{"compound": "Ga(SO4)F", "space_group": "C2/c", "system": "electrons", "method": "HSE06 + spin-orbit coupling", "thermopower at 300 K for a doping level of 1e+18 cm⁻³ [μV K⁻¹]": -406, "thermopower at 300 K for a doping level of 1e+19 cm⁻³ [μV K⁻¹]": -215, "thermopower at 300 K for a doping level of 1e+20 cm⁻³ [μV K⁻¹]": -69}
{"compound": "SrAs", "space_group": "P-62m", "system": "holes", "method": "HSE06 + spin-orbit coupling", "thermopower at 300 K for a doping level of 1e+18 cm⁻³ [μV K⁻¹]": 420, "thermopower at 300 K for a doping level of 1e+19 cm⁻³ [μV K⁻¹]": 228, "thermopower at 300 K for a doping level of 1e+20 cm⁻³ [μV K⁻¹]": 82, "thermopower at 300 K for a doping level of 1e+21 cm⁻³ [μV K⁻¹]": 31}
{"compound": "β-MgMoO4", "space_group": "C2/m", "system": "electrons", "method": "r²SCAN + spin-orbit coupling", "thermopower at 300 K for a doping level of 1e+18 cm⁻³ [μV K⁻¹]": -672, "thermopower at 300 K for a doping level of 1e+19 cm⁻³ [μV K⁻¹]": -474, "thermopower at 300 K for a doping level of 1e+20 cm⁻³ [μV K⁻¹]": -280, "thermopower at 300 K for a doping level of 1e+21 cm⁻³ [μV K⁻¹]": -110}
{"compound": "CuMgInTe3", "space_group": "Cm", "system": "holes", "method": "HSE06 + spin-orbit coupling", "thermopower at 300 K for a doping level of 1e+18 cm⁻³ [μV K⁻¹]": 418, "thermopower at 300 K for a doping level of 1e+19 cm⁻³ [μV K⁻¹]": 234, "thermopower at 300 K for a doping level of 1e+20 cm⁻³ [μV K⁻¹]": 110, "thermopower at 300 K for a doping level of 1e+21 cm⁻³ [μV K⁻¹]": 34}
{"compound": "Ca2Zr3O8", "space_group": "C2/m", "system": "electrons", "method": "HSE06 + spin-orbit coupling", "thermopower at 300 K for a doping level of 1e+18 cm⁻³ [μV K⁻¹]": -521, "thermopower at 300 K for a doping level of 1e+19 cm⁻³ [μV K⁻¹]": -325, "thermopower at 300 K for a doping level of 1e+20 cm⁻³ [μV K⁻¹]": -147, "thermopower at 300 K for a doping level of 1e+21 cm⁻³ [μV K⁻¹]": -45}
{"compound": "Bi2S3", "space_group": "C2/m", "system": "electrons", "method": "HSE06 + spin-orbit coupling", "thermopower at 300 K for a doping level of 1e+18 cm⁻³ [μV K⁻¹]": -334, "thermopower at 300 K for a doping level of 1e+19 cm⁻³ [μV K⁻¹]": -155, "thermopower at 300 K for a doping level of 1e+20 cm⁻³ [μV K⁻¹]": -51}
{"compound": "AsSeS", "space_group": "C2/m", "system": "holes", "method": "r²SCAN + spin-orbit coupling", "remark": "The undoped crystal's own electrons and holes change the coefficient by 10 μV/K or more up to 10¹⁹ per cm³ at 600 K and up to 10²⁰ at 900 K, and the second set's often at heavier doping and lower temperature too. Those values, of which some even have their sign reversed, hang on the gap, and on giving electrons and holes the same relaxation time. r2SCAN usually makes a gap too narrow. HSE06 gives these bands a gap of 0.69 eV", "thermopower at 300 K for a doping level of 1e+18 cm⁻³ [μV K⁻¹]": 613, "thermopower at 300 K for a doping level of 1e+19 cm⁻³ [μV K⁻¹]": 420, "thermopower at 300 K for a doping level of 1e+20 cm⁻³ [μV K⁻¹]": 233, "thermopower at 300 K for a doping level of 1e+21 cm⁻³ [μV K⁻¹]": 89}
{"compound": "ZnSe2O5", "space_group": "Pbcn", "system": "holes", "method": "r²SCAN + spin-orbit coupling", "thermopower at 300 K for a doping level of 1e+18 cm⁻³ [μV K⁻¹]": 564, "thermopower at 300 K for a doping level of 1e+19 cm⁻³ [μV K⁻¹]": 367, "thermopower at 300 K for a doping level of 1e+20 cm⁻³ [μV K⁻¹]": 181, "thermopower at 300 K for a doping level of 1e+21 cm⁻³ [μV K⁻¹]": 50}